Simulation summary

crystal; space group; theory; unit cell volume [Å³]; number of atoms in the cell; volume per atom [Å³]
BiZnHf; No. 139; PET-OMat-S (machine-learned potential); 273.3; 12; 22.77